Within r²SCAN+U, Ruddlesden–Popper Sr3V2O7 (space group I4/mmm) (remark: the crystal is unstable) is found to have a negative of the reaction energy with ice of 1.72 eV per molecule.